Calculated properties

r2SCAN+U run on K2NaNpBr6 (P21/c) finished: d_NN(Np–Br) = 2.90 angstrom, d_NN(Na–Br) = 2.95 angstrom, d_NN(K–Br) = 3.30 angstrom
r²SCAN run on Sr3IrC4 (C2/m) finished: nearest-neighbour C–C distance = 1.29 angstrom, d_NN(Ir–C) = 1.96 angstrom, d_NN(Sr–C) = 2.72 angstrom
r²SCAN run on Mo3Rh5 (Amm2) finished: nearest-neighbour Rh–Rh distance = 2.68 angstrom, d_NN(Mo–Rh) = 2.69 angstrom
r2SCAN+rVV10 run on C16H12Br2N2 (Cc) finished: d_NN(H–N) = 1.01 angstrom, d_NN(C–H) = 1.08 angstrom, d_NN(C–N) = 1.32 angstrom, nearest-neighbour C–C distance = 1.37 angstrom, d_NN(C–Br) = 1.89 angstrom
r²SCAN run on CsKTcF6 (P-31c) finished: d_NN(Tc–F) = 1.95 angstrom, d_NN(K–F) = 2.64 angstrom, d_NN(Cs–F) = 3.01 angstrom
r2SCAN+U+rVV10 run on CdI2-type VCl2 (P-3m1) finished: d_NN(V–Cl) = 2.49 angstrom
r²SCAN run on LaAu3Zn4 (P4/mmm) finished: d_NN(Au–Zn) = 2.60 angstrom, d_NN(La–Au) = 3.28 angstrom
r²SCAN run on Zr4AuZn (P4/mmm) finished: d_NN(Zr–Zn) = 2.91 angstrom, d_NN(Zr–Au) = 2.99 angstrom
r²SCAN run on La5AgGa4 (P4/mmm) finished: d_NN(La–Ga) = 3.21 angstrom, d_NN(La–Ag) = 3.34 angstrom
r²SCAN run on CaNiZn (Imma) finished: d_NN(Ni–Zn) = 2.61 angstrom, d_NN(Ca–Ni) = 2.96 angstrom
r2SCAN+rVV10 run on C17H15N3OS (P-1) finished: d_NN(C–H) = 1.08 angstrom, d_NN(C–N) = 1.29 angstrom, d_NN(C–O) = 1.36 angstrom, nearest-neighbour C–C distance = 1.38 angstrom, d_NN(C–S) = 1.75 angstrom
r2SCAN+rVV10 run on zirconium molybdate (C2/m) finished: d_NN(Mo–O) = 1.72 angstrom, d_NN(Zr–O) = 2.07 angstrom
r2SCAN+rVV10 run on 4H-tin disulfide finished: d_NN(Sn–S) = 2.57 angstrom
r²SCAN run on Ti3Mn2Au (P4/mmm) finished: d_NN(Ti–Mn) = 2.65 angstrom, d_NN(Ti–Au) = 2.85 angstrom
r²SCAN run on Sr4Ti4O11 (Amm2) finished: d_NN(Ti–O) = 1.88 angstrom, d_NN(Sr–O) = 2.65 angstrom
r²SCAN run on In8Bi (I4/mmm) finished: nearest-neighbour In–In distance = 3.10 angstrom, d_NN(In–Bi) = 3.22 angstrom
r²SCAN run on Sr2Pd4Ga3 (Cmce) finished: d_NN(Pd–Ga) = 2.56 angstrom, d_NN(Sr–Pd) = 3.03 angstrom
r2SCAN+rVV10 run on Ge3Te4 (C2/m) finished: d_NN(Ge–Te) = 2.81 angstrom
r2SCAN+rVV10 run on Rb2TmInI6 (R-3) finished: d_NN(Tm–I) = 2.98 angstrom, d_NN(In–I) = 3.37 angstrom, d_NN(Rb–I) = 3.64 angstrom
r²SCAN run on Sr6Al2Sn (Immm) finished: nearest-neighbour Al–Al distance = 2.60 angstrom, d_NN(Sr–Al) = 3.33 angstrom, d_NN(Sr–Sn) = 3.53 angstrom
r²SCAN run on AuCu3-type uranium trialuminide finished: d_NN(U–Al) = 3.03 angstrom
r²SCAN run on Ta2Mn3Ru (P63/mmc) finished: nearest-neighbour Mn–Mn distance = 2.39 angstrom, d_NN(Mn–Ru) = 2.51 angstrom, d_NN(Ta–Mn) = 2.87 angstrom
r²SCAN run on FeCu5Al2 (P4/mmm) finished: d_NN(Cu–Al) = 2.55 angstrom, nearest-neighbour Cu–Cu distance = 2.55 angstrom, d_NN(Fe–Cu) = 2.57 angstrom
r²SCAN run on LaRh6GeAs3 (P-6m2) finished: d_NN(Rh–As) = 2.46 angstrom, d_NN(Rh–Ge) = 2.51 angstrom, d_NN(La–As) = 3.09 angstrom
r²SCAN run on LaPdZn3 (P63/mmc) finished: d_NN(Pd–Zn) = 2.54 angstrom, d_NN(La–Zn) = 3.17 angstrom
r²SCAN run on BaMgPF (P4/nmm) finished: d_NN(Mg–P) = 2.60 angstrom, d_NN(Ba–F) = 2.64 angstrom
r2SCAN+rVV10 run on C13H20BNO2 (P-1) finished: d_NN(H–N) = 1.04 angstrom, d_NN(C–H) = 1.08 angstrom, nearest-neighbour C–C distance = 1.39 angstrom, d_NN(C–O) = 1.41 angstrom, d_NN(B–O) = 1.46 angstrom
r2SCAN+rVV10 run on C12H10Mn2N4O10 (P21/c) finished: d_NN(O–H) = 0.98 angstrom, d_NN(C–H) = 1.08 angstrom, d_NN(C–O) = 1.25 angstrom, d_NN(C–N) = 1.33 angstrom, d_NN(Mn–O) = 2.10 angstrom
r²SCAN run on Li7CuSi2 (Pnma) finished: d_NN(Cu–Si) = 2.29 angstrom, nearest-neighbour Li–Li distance = 2.52 angstrom, d_NN(Li–Si) = 2.58 angstrom
r²SCAN run on YZr2Zn (Immm) finished: d_NN(Zr–Zn) = 2.87 angstrom, d_NN(Y–Zn) = 3.03 angstrom
r²SCAN run on Y6CO3N2 (C2/m) finished: d_NN(Y–N) = 2.41 angstrom, d_NN(Y–C) = 2.42 angstrom, d_NN(Y–O) = 2.46 angstrom
r²SCAN run on Ta3Nb2Mo2 (R-3m) finished: d_NN(Ta–Mo) = 2.72 angstrom, d_NN(Nb–Mo) = 2.75 angstrom